Calculated properties

Calculations on Ni1 O3 Zr1 [R-3, rhombohedral] with DFT-r2SCAN (remark: other calculations of this phase find no net moment) yield a magnetic moment of 2.0 μB per formula unit.
With DFT-r2SCAN, we obtain for Dy1 Pd12 Th3 [P-3m1, trigonal] (remark: 4f moments left out) a magnetic moment per formula unit of 0.00 μB.
With r²SCAN+rVV10, we obtain for Am2 I3 O1 [C2/m, monoclinic] a magnetic moment of 13.00 μB/formula unit.
With r²SCAN+rVV10, we obtain for As1 In1 Te3 [P3m1, trigonal] a total magnetization per formula unit of 0.00 μB.
Calculations on Hg1 P1 Pd5 [P4/mmm, tetragonal] with DFT-r2SCAN yield a total spin moment of 0.00 μB/formula unit.
With DFT-r2SCAN, we obtain for Mo3 Nb1 [Immm, orthorhombic] a net magnetic moment of 0.00 μB per formula unit.
Calculations on L10 MnGa [P4/mmm] with DFT-r2SCAN (remark: other calculations of this phase find no net moment) yield a total spin moment of 2.85 μB per formula unit.
With DFT-r2SCAN, we obtain for Bi1 N1 Ti3 [Pm-3m, cubic] a total spin moment per formula unit of 3.30 μB.
Calculations on Cu3Au-type MnPt3 with DFT (LDA) yield a net magnetic moment of 4.09 μB/formula unit.
With DFT-r2SCAN, we obtain for MgZn3Sb4 [P21] a magnetic moment per formula unit of 0.00 μB.
With DFT-r2SCAN, we obtain for O16 Pb15 Tc1 [I4mm, tetragonal] (remark: the magnetic order is undecided) a magnetic moment per formula unit of 3.00 μB.
Calculations on CaPb2Po3 [P-3m1] with r²SCAN+rVV10 yield a total spin moment of 0.00 μB per formula unit.